r²SCAN+rVV10 gives Ba6Pt2PI3 (C2/m, #12) a net spin moment of 0.1 μ_B/atom.
r²SCAN gives LuS (lutetium monosulfide) (P-6m2, #187) a net spin moment of 0.4 μ_B/atom.